Computed values

Crystal, Symmetry, System, Functional, Remark, Result, observed
CuCaO2, Cmmm, -, DFT-HSE06, -, maximum magnetic moment on an individual atom 0.66 μB; μ_0M_s 0.00 T; energy of the lowest non-ferromagnetic order relative to the ferromagnetic state -89 meV per magnetic atom, CuCaO2 (P4/mmm): ordered moment = 0.51 μB (for Cu)
Mn2UGe2 (0 0 1) surface, I4/mmm, terminated by half a layer of U over Ge, DFT-r2SCAN, -, Δz of surface U (positive away from the slab center) -0.36 angstrom, -
GeSO6Se (2 1 0) surface, P213, -, r2SCAN+rVV10, -, γ_surf 1.0 J m-2, -
Ta4AlTe8, F-43m, -, r2SCAN+rVV10, -, logarithmic derivative of the magnetic moment with respect to volume 5.60; bulk modulus under hydrostatic loading 69.0 GPa, -
ScZr2Au6, C2/m, "(100) surface, 8.6 Å film", DFT-r2SCAN, -, mean nearest-neighbor separation 2.754 angstrom; film thickness t from the outermost nuclear positions 7.844 angstrom; shortest interatomic contact 2.711 angstrom, -
PdPtMgGe, Pmmm, -, SCAN, -, atomic volume 15 Å³ per atom, -
amorphous Ge22Se52Si14Te12, -, -, r2SCAN+rVV10, a learned potential made the glass, density (d) 4.100 g cm⁻³; elastic modulus (E) 16.266 GPa; average coordination number Z 2.703; mean bond distance 2.402 angstrom; E_form -0.227 eV atom⁻¹, -
AmKRb2Cl6, R-3m, -, r2SCAN+rVV10 shifted to the HSE06 gap, -, n_∞ 1.54; electronic part of the relative permittivity (ε_el) 2.37; index of refraction at 589 nm 1.56; long-wavelength Δn 0.009; birefringence at 589 nm 0.010; ν_d 49, -